{"compound": "Al2NP", "space_group": "P3m1", "method": "r²SCAN", "volume of the unit cell [Å³]": 59.77, "number of formula units Z": 1}
{"compound": "Ti4SiC2Sb", "space_group": "P-6m2", "method": "SevenNet-0 (machine-learned potential)", "volume of the unit cell (Z = 1) [Å³]": 113.0, "volume per atom [Å³]": 14.12}
{"compound": "ordered Hg0.5Zn0.5S", "space_group": "P63mc, #186", "method": "PET-OMat-S (machine-learned potential)", "volume of the unit cell [Å³]": 187.3, "number of atoms in the cell": 8}
{"compound": "Ti2Zr3N5", "space_group": "Immm", "method": "PET-OMat-S (machine-learned potential)", "volume of the unit cell [Å³]": 223.7, "number of formula units Z": 2}
{"compound": "BaSr3Cu2As2O2", "space_group": "Pm", "method": "r²SCAN+rVV10", "volume of the unit cell [Å³]": 217.2, "number of formula units Z": 1}
{"compound": "chalcostibite CuSbS2", "space_group": "Pnma", "method": "rVV10", "volume of the unit cell (16 atoms) [Å³]": 349.8}
{"compound": "Bi8Se3S", "space_group": "P3m1, #156", "method": "PBE+D3(BJ)", "volume of the unit cell [Å³]": 356.8, "number of formula units Z": 1}
{"compound": "SrLaSbSe4", "space_group": "Pnma, #62", "method": "r²SCAN+rVV10", "volume of the unit cell (Z = 4) [Å³]": 786.2}
{"compound": "HfZr", "space_group": "R-3m, #166", "method": "PET-MAD-S 1.6 (machine-learned potential)", "volume of the unit cell (hexagonal axes) [Å³]": 137.8, "number of formula units Z": 3}
{"compound": "NbSSe", "space_group": "R3m, #160", "method": "r²SCAN+D3(BJ)", "remark": "doubtful", "volume of the unit cell (hexagonal axes) [Å³]": 187.2, "number of atoms in the cell": 9}
{"compound": "CuAu-I ordered InGaAs2", "method": "r²SCAN", "volume of the unit cell [Å³]": 102.1, "number of formula units Z": 1}
{"compound": "CH5NO2", "space_group": "Pc, #7", "method": "vdW-DF2", "volume of the unit cell (18 atoms) [Å³]": 161.8, "volume per atom [Å³]": 8.990}
{"compound": "Be7SnTe8", "space_group": "P3m1, #156", "method": "r²SCAN+rVV10", "volume of the unit cell (Z = 1) [Å³]": 380.5}
{"compound": "Sr2LaNi", "space_group": "P4mm", "method": "PET-OMat-S (machine-learned potential)", "volume of the unit cell [Å³]": 140.6, "number of atoms in the cell": 4}
{"compound": "CsRbSeF6", "space_group": "P3m1, #156", "method": "HSE", "volume of the unit cell (9 atoms) [Å³]": 167.6, "volume per atom [Å³]": 18.63}
{"compound": "ordered Al0.25Ga0.75P", "space_group": "P-43m, #215", "method": "GGA-PBEsol", "volume of the unit cell (8 atoms) [Å³]": 161.5, "volume per atom [Å³]": 20.19}
{"compound": "TlTh2Te6", "space_group": "Amm2, #38", "method": "r²SCAN+rVV10", "volume of the unit cell [Å³]": 633.1, "number of atoms in the cell": 18}
{"compound": "LiMgPtCu", "space_group": "F-43m, #216", "method": "r²SCAN", "volume of the unit cell (16 atoms) [Å³]": 224.0}
{"compound": "In4Ga2Sb5As", "space_group": "P3m1, #156", "method": "PBEsol+D3", "volume of the unit cell (12 atoms) [Å³]": 375.6, "volume per atom [Å³]": 31.30}
{"compound": "AuCd-type MoPt", "method": "r²SCAN+D4", "volume of the unit cell (4 atoms) [Å³]": 60.08, "volume per atom [Å³]": 15.02}
{"compound": "InBr3 (indium(III) bromide)", "space_group": "C2/m, #12", "method": "AM05", "remark": "it relaxed far from the starting structure", "volume of the unit cell (Z = 4) [Å³]": 835.5}
{"compound": "BeAl2O4 (beryllium aluminate)", "space_group": "Fd-3m, #227", "method": "DFT-LDA", "volume of the unit cell (56 atoms) [Å³]": 444.1}
{"compound": "BiSbSeTe2", "space_group": "Imm2", "method": "GGA-PBEsol", "volume of the unit cell [Å³]": 596.1, "number of atoms in the cell": 20}
{"compound": "Zr2Pt", "space_group": "Fd-3m", "method": "r²SCAN", "volume of the unit cell (96 atoms) [Å³]": 1999, "volume per atom [Å³]": 20.82}
{"compound": "V5MoN6", "space_group": "P-62m", "method": "GGA-PBEsol", "volume of the unit cell [Å³]": 103.2, "number of atoms in the cell": 12}
{"compound": "La2InN", "space_group": "Cmcm, #63", "method": "r²SCAN", "volume of the unit cell [Å³]": 390.1, "number of formula units Z": 4, "volume per atom [Å³]": 24.38}
{"compound": "ThPd5Al2", "space_group": "I4/mmm", "method": "r²SCAN", "volume of the unit cell [Å³]": 262.7, "number of formula units Z": 2}
{"compound": "CuNi2In", "space_group": "Cmcm", "method": "r²SCAN", "volume of the unit cell (16 atoms) [Å³]": 207.4}
{"compound": "VAg6Al2", "space_group": "I4/mmm, #139", "method": "r²SCAN", "volume of the unit cell [Å³]": 294.1, "number of atoms in the cell": 18}
{"compound": "Ga3Al2N4As", "space_group": "R3m, #160", "method": "PET-OMAD-S (machine-learned potential)", "volume of the unit cell (hexagonal axes) [Å³]": 395.2, "number of formula units Z": 3}
{"compound": "VNiAs", "space_group": "P-62m, #189", "method": "r²SCAN", "volume of the unit cell (9 atoms) [Å³]": 119.2, "volume per atom [Å³]": 13.24}
{"compound": "PbSrSn2O6", "space_group": "Fm-3m, #225", "method": "GGA-PBE", "volume of the unit cell (40 atoms) [Å³]": 554.6}